Q: What does GGA-PBEsol give for CaMgSi3 in Pmn2_1?
A: The unit cell volume (10 atoms) is 221.7 Å³.

Q: What does r²SCAN give for Sn7Ge3PbSi in P3m1?
A: The unit cell volume is 374.3 Å³, the number of formula units Z is 1 and the volume per atom is 31.19 Å³.